Computed values

## rhombohedral AlGa3PdNi3 [R3, rhombohedral]
r2SCAN results
nearest-neighbour bond length d(Ni–Ga): 2.40 angstrom
nearest-neighbour bond length d(Ni–Al): 2.44 angstrom
nearest-neighbour bond length d(Pd–Ga): 2.48 angstrom

## Sr3Ni2PuO9 [P-3m1]
r2SCAN+U results
ΔHf: -2.38 eV atom⁻¹

## tetragonal CdMgAgTlSe4 [I-4, tetragonal]
r2SCAN results
shear modulus G: 14 GPa
Young's modulus: 39 GPa

## monoclinic Y4Se3S2 [C2/m, monoclinic]
HSE06 results
computed energy gap: 0.00 eV

## MgHg2S3 [Cc]
HSE06 results
atomic volume: 24.8 Å³/atom

## Pd8Te [I4/mmm], +2.25% uniaxial strain along [110]
r2SCAN results
atomic volume: 15.7 Å³/atom

## triclinic CoCu2F8 [P-1, triclinic]
r2SCAN+U+rVV10 results
largest spin magnetic moment in an atom-centered sphere: 3.09 μB

## cubic Co [Pm-3n, cubic]
LDA results
DOS near EF (about ±0.2 eV): 1.191 states/eV per atom
electron spin polarization in an energy window around EF: -72.57 %
largest on-site spin moment: 1.660 μB
experiment: Co (P63/mmc): ordered moment 1.72 μB (for Co, 0 K, neutron diffraction)

## monolayer Sb2Te3 on Mg(0001)
r2SCAN+rVV10 results
unrelaxed interfacial cleavage energy: 0.767 J/m2
interlayer distance: 2.526 angstrom
work function Φ of the contact: 3.832 eV
vacuum-level shift ΔE_vac upon sheet adsorption: 0.359 eV

## monoclinic NbNa3O4 [C2/m, monoclinic]
r2SCAN results
E_hull: 0.0 meV per atom
cohesive energy per atom: 5.07 eV atom⁻¹
ρ: 3.87 g/cm³
experiment: density 3.84 g/cm³ (monoclinic)

## NiPt2 [Pnma]
r2SCAN results
per-atom electron population of the occupied Ni(3d) states: 8.6
EF-referenced center of mass of the occupied Ni 3d partial DOS: -2.41 eV
per-atom electron population of the occupied Pt(5d) states: 9.0
EF-referenced center of mass of the occupied Pt 5d partial DOS: -3.60 eV

## monoclinic VTiO4 [Cm, monoclinic]
HSE06 results
largest sphere-integrated V moment magnitude: 0.75 μB

## tetragonal Ir3NiLa2As4 [P-4m2, tetragonal]
r2SCAN results
per-atom electron population of the occupied Ir(5d) states: 8.0
EF-referenced center of mass of the occupied Ir 5d partial DOS: -3.18 eV
per-atom electron population of the occupied As(4s) states: 1.5
EF-referenced center of mass of the occupied As 4s partial DOS: -12.05 eV
per-atom electron population of the occupied As(4p) states: 3.5
EF-referenced center of mass of the occupied As 4p partial DOS: -4.53 eV

## orthorhombic Ni4Pt2Mn2Fe [Immm, orthorhombic]
BEEF-vdW results
remark: not the ground state; doubtful: it includes the strain energy of another functional's geometry
energy of mixing ΔE_mix (reference states: FePt4Ni4 and FeMn4Ni4, both in space group I4/mmm): -85.36 meV per atom

## monoclinic ordered Si1.5Ge0.5C3 [Cm, monoclinic], biaxially strained by +0.75% in the (100) plane
PET-MAD-S 1.6 (machine-learned potential) results
strain energy per atom: 1.869 meV per atom
avg. in-plane stress (+ = tension): 3.847 GPa

## Y3CuSnSe7 [P63], temperature: 900, bands: hse06, doping: 19
r2SCAN's bands fitted to HSE06's (with spin-orbit coupling) results
Eg used (HSE06+SOC, < 0 for band overlap): 1.87 eV

## trigonal MnBiSbO6 [P312, trigonal]
HSE06 results
computed minimum vertical gap between the valence and conduction bands: 3.03 eV

## Ge/Si0.25Ge0.75(001) heterojunction with an interfacial Ge or Si atom replaced by C, 1.59×10¹⁴ cm⁻²
r2SCAN results
remark: the alloy is an ordered stand-in
site energy w.r.t. the main interface site (substituting for Ge, 1st Si0.25Ge0.75 atomic layer): 0.00 eV
energy difference ΔE for Ge-site substitution in bulk-like Ge, measured from the main interface site: 0.13 eV

## monoclinic Ag3TeS3 [P2_1/m, monoclinic]
r2SCAN results
unscreened plasma energy of the conduction electrons: 2.29 eV
smallest principal Drude plasma energy ħω_p: 0.57 eV
position of the lowest plasmon resonance: 17.28 eV
solar-weighted absorptance of an optically thick sample: 62 %
daylight transmittance of a 10 nm film: 41 %
spectral width of the hyperbolic regime: 1.07 eV

## tetragonal PtMg3Sc4 [P4/mmm, tetragonal]
r2SCAN results
elastic constant C11: 104 GPa
elastic constant C12: 50.6 GPa
elastic constant C13: 54.1 GPa
elastic constant C33: 61.7 GPa
elastic constant C44: 52.5 GPa
elastic constant C66: 47.5 GPa

## rhombohedral Ti2GeN [R-3m, rhombohedral]
r2SCAN results
Ge quadrupolar coupling constant CQ (absolute value): 99.4 MHz
highest nuclear quadrupole resonance frequency of germanium: 16.6 MHz
electric field gradient Vzz at N: 0.38 ×10²¹ V/m²
asymmetry parameter of the electric field gradient at N: 0.00
N quadrupolar coupling constant CQ (absolute value): 0.189 MHz
highest nuclear quadrupole resonance frequency of nitrogen: 0.142 MHz

## orthorhombic ordered VGe0.5Si1.5 [Amm2, orthorhombic]
HSE06 results
computed energy gap: 0.00 eV

## orthorhombic Ge3Te2Se [Pmmn, orthorhombic], conduction electrons
r2SCAN+SOC results
remark: The undoped crystal's own electrons and holes change the coefficient by 10 μV/K or more up to 10¹⁸ per cm³ at 300 K, up to 10¹⁹ at 600 K and up to 10²⁰ at 900 K, and the second set's often at heavier doping and lower temperature too. Those values, of which some even have their sign reversed, hang on the gap, and on giving electrons and holes the same relaxation time. r2SCAN usually makes a gap too narrow. HSE06 gives these bands a gap of 0.44 eV
Seebeck coefficient (1e+20 cm⁻³ doping, 900 K): -280 μV K⁻¹
Seebeck coefficient (1e+21 cm⁻³ doping, 900 K): -168 μV K⁻¹

## trigonal NbTaHfN3 [P3m1, trigonal], neutral Ta vacancy (site 2 of 2), 48 atoms per supercell, pure elements as reference
r2SCAN+SOC results
remark: doubtful: it includes the strain energy of another functional's geometry
formation energy: 1.96 eV